First-principles data

vdW-DF predicts that LaInSe2 (lanthanum indium selenide) (R3m, rhombohedral) (remark: doubtful: it includes the strain energy of another functional's geometry) has a ΔE_f of -1.48 eV/atom.
PET-OMat-S (machine-learned potential) gives Sr2AgAuBi2 intermetallic (P-4m2, tetragonal) a ΔE_f of -0.61 eV/atom.
revPBE gives CaC2 (calcium carbide) (I4/mmm, tetragonal) a ΔE_f of 0.01 eV/atom. When it is measured, the formation enthalpy is -59.1 kJ/mol (298 K).
HSE gives WPtRhCo intermetallic (Pma2, orthorhombic) ((2+2) SL) (remark: doubtful: it includes the strain energy of another functional's geometry) a ΔE_f of -0.22 eV/atom.
r²SCAN predicts that Y2SnS (yttrium tin sulfide) (R3m, rhombohedral) has a ΔE_f of -1.45 eV/atom.
SevenNet-0 (machine-learned potential) predicts that CsNO3 (R32, rhombohedral) has a ΔE_f of -1.06 eV/atom. In experiments on CsNO3 (II, P31), the formation enthalpy is -494.2 kJ/mol (298 K).
revPBE+D3 predicts that CaNb2O6 (Pbcn) has a ΔE_f of -2.78 eV/atom. Experimentally, it has a formation enthalpy of -2675.2 kJ/mol (298 K).
r²SCAN gives Ba3RuP3 (barium ruthenium phosphide) (P-1, triclinic) a ΔE_f of -1.11 eV/atom.
r²SCAN predicts that PrCoB4 (praseodymium cobalt boride) (I4/mmm, tetragonal) has a ΔE_f of -0.51 eV/atom.
r²SCAN gives BaIrNiGa (R3m) a ΔE_f of -0.36 eV/atom.
r²SCAN predicts that Au6ZnSn2 intermetallic (Cmmm, orthorhombic) has a ΔE_f of -0.03 eV/atom.
r²SCAN predicts that Ba2CaZn3Ge4 (P-4m2) has a ΔE_f of -0.46 eV/atom.